First-principles data

Q: What does r²SCAN give for Ta6RhIr (Pm-3)?
A: The electron–phonon coupling constant λ is 0.24, the relative contribution of the three lowest phonon branches to λ is 12 %, the critical temperature for superconductivity is 0.00 K, the anisotropic T$_{c}$ is 0.00 K, the phonon-enhanced Sommerfeld coefficient is 7.7 mJ/(K² mol of formula units) and the DOS at E$_{F}$ summed over both spin channels is 0.33 per eV per atom.

Q: What does r2SCAN+rVV10 give for Ga2TeS4 (I4/m)?
A: The average QTAIM atomic volume of Ga is 12.0 Å3, the average QTAIM atomic volume of Te is 30.7 Å3 and the average QTAIM atomic volume of S is 26.6 Å3.

Q: What does SevenNet-l3i5 (machine-learned potential) give for Cd$_{3}$LaZr$_{2}$ (P4/mmm) (remark: doubtful: it relaxed to a cell whose proportions differ from the given one's by over 8%)?
A: The E$_{f}$ is -0.1 eV atom⁻¹.

Q: What does r²SCAN give for FrPtTeO$_{6}$ (P312)?
A: The abs(m$_{spin}$) on Pt (SOC) is 0.29 Bohr magnetons and the total spin moment M$_{spin}$ with spin–orbit coupling (SOC) is 0.94 μB per formula unit.

Q: What does revPBE0 give for a neutral Po-on-Sc antisite in ScPoBr (Pmmn) (simulation box of 24 atoms)?
A: The theoretical largest E$_{g}$ near the Fermi energy is 0.879 eV, the theoretical electronic gap between occupied and empty levels is 0.879 eV and the maximum atom-resolved spin moment is 0.377 Bohr magnetons.

Q: What does r²SCAN give for CsKScBiS$_{4}$ (P2/m)?
A: The lowest Γ-point phonon frequency excluding acoustic modes (imaginary reported as negative) is 49.14 1/cm, the mean high-frequency relative permittivity is 6.042 and the directionally averaged long-wavelength refractive index is 2.458.

Task: estimate the r²SCAN result for Ta$_{3}$Co$_{8}$Al (P3m1).
Answer: μ_0M_s 0.97 T and spin polarization at E$_{F}$ -34 %

Task: estimate the r²SCAN result for Ca$_{2}$La$_{2}$In$_{2}$N (I4$_{1}$/amd).
Answer: elastic constant C$_{11}$ 110 GPa, elastic constant C$_{12}$ 30.1 GPa, elastic constant C$_{13}$ 32.4 GPa, elastic constant C$_{33}$ 80.7 GPa, elastic constant C$_{44}$ 38.6 GPa and elastic constant C$_{66}$ 31.3 GPa

Task: estimate the HSE result for ahlfeldite (NiSeO$_{3}$·2H$_{2}$O).
Answer: largest magnitude of the magnetisation integrated over one Ni-centred atomic sphere 1.73 Bohr magnetons

Q: What does RPA@PBEsol give for WAgCoCu (F$\bar{4}$3m) (remark: doubtful: it includes the strain energy of another functional's geometry)?
A: The E$_{f}$ is 0.6 eV atom⁻¹.

Task: estimate the r²SCAN result for PtZr (Pm-3m).
Answer: DOS near E$_{F}$ (about ±0.2 eV) 0.956 states/eV per atom and mean Fermi velocity ⟨v$_{F}$⟩ 5.658 10⁵ m/s

Task: estimate the r²SCAN result for a neutral Pd monovacancy (site 1 of 5) in Pd$_{12}$CuSb$_{3}$ (P4/mmm) (simulation box of 32 atoms).
Answer: mean radial shift ⟨Δr⟩ of the defect's first neighbours (negative if inward) -0.062 Å and maximum host-atom displacement 0.101 Å

Q: What does r²SCAN give for Pd3Au2Bi (Cmmm)?
A: The lightness in the CIE L*a*b* color space is 82, the CIE 1976 a* coordinate is -3, the b* (CIELAB color) is 1 and the chroma C* is 3.

Q: What does r²SCAN give for Ba$_{2}$HfTcO$_{6}$ (Fm$\bar{3}$m)?
A: The energy separation to the next valence band of the same spin is 0.35 eV.

Task: estimate the HSE result for HgMg2S2Te (P3m1) (+1% uniaxial strain along [0001]).
Answer: theoretical minimum direct energy gap 0.360 eV, E$_{strain}$ 0.526 meV/atom and uniaxial tensile stress (negative in compression) 0.662 GPa

Q: What does r²SCAN give for Hf$_{3}$Cu$_{4}$Si$_{6}$ (I4/mmm)?
A: The modulus of rigidity is 93.8 GPa, the Young modulus is 232 GPa, the Poisson coefficient is 0.24, the ρ is 8.38 g/cm³, the B is 146 GPa and the elastic anisotropy (universal index) is 0.30.